Simulation summary

Q: What does HSE06 + spin-orbit coupling give for conduction electrons in sulvanite-type Cu3TaTe4?
A: The S at carrier concentration 1e+18 cm⁻³ and T = 900 K is -734 μV/K, the S at carrier concentration 1e+19 cm⁻³ and T = 900 K is -536 μV/K, the S at carrier concentration 1e+20 cm⁻³ and T = 900 K is -339 μV/K and the S at carrier concentration 1e+21 cm⁻³ and T = 900 K is -147 μV/K.

Task: estimate the DFT (r2SCAN) result for BaPdSn2Ge (#107).
Answer: Sn 5p orbital occupancy per atom 2.7, EF-referenced center of mass of the occupied Sn 5p partial DOS -3.00 eV, Ge 4s orbital occupancy per atom 1.6, EF-referenced center of mass of the occupied Ge 4s partial DOS -8.30 eV, Ge 4p orbital occupancy per atom 3.0 and EF-referenced center of mass of the occupied Ge 4p partial DOS -2.79 eV

Q: What does r²SCAN with HSE06 band edges give for interstitial oxygen in RbNdMo2O8 (#60) (defect formation energy minimized over growth conditions)?
A: The formation energy for EF in the middle of the band gap is 2.26 eV.

Q: What does DFT (r2SCAN) give for YPtSn3 (#107)?
A: The real part of the dielectric constant at a wavelength of 633 nm is 0.54 and the imaginary relative permittivity (2nk) at 633 nm is 34.

Task: estimate the rMS-RPBEl result for ordered Sn0.5Ge0.25Si0.25 (#25) (uniaxial strain ∥ [010]: -0.75%).
Answer: V/N 28 Å³ per atom

Q: What does DFT (r2SCAN) give for RbBa2TeO6 (#14)?
A: The net spin moment is 0.1 μB/atom.

Q: What does r²SCAN+rVV10 give for Fr2CuBrCl3 (I4mm)?
A: The mean net atomic charge of Fr from Bader analysis is 0.86 e, the mean net atomic charge of Cu from Bader analysis is 0.98 e, the mean net atomic charge of Br from Bader analysis is -0.64 e and the mean net atomic charge of Cl from Bader analysis is -0.69 e.

Q: What does DFT (LDA) give for CsAg2RhF6 (#148)?
A: The min. optical phonon freq. at Γ (imag. as negative) is 46.03 cm⁻¹.

Q: What does HSE06 + spin-orbit coupling give for holes in the valence band of SrSn2O3 (#54)?
A: The S at carrier concentration 1e+18 cm⁻³ and T = 300 K is 570 μV/K, the S at carrier concentration 1e+19 cm⁻³ and T = 300 K is 374 μV/K, the S at carrier concentration 1e+20 cm⁻³ and T = 300 K is 192 μV/K and the S at carrier concentration 1e+21 cm⁻³ and T = 300 K is 87 μV/K.

Q: What does r²SCAN+rVV10 give for Ba2Si (100) (#62)?
A: The surface energy σ is 0.6 J m-2.

Task: estimate the optB88-vdW result for CaPtO3 (#182) (remark: doubtful: it includes the strain energy of another functional's geometry).
Answer: enthalpy of formation -1.8 eV/atom

Q: What does r²SCAN+rVV10 give for ordered Rb0.5K0.5HgAs (#164)?
A: The real part of the dielectric constant at a wavelength of 633 nm is 8.7 and the imaginary relative permittivity (2nk) at 633 nm is 4.8.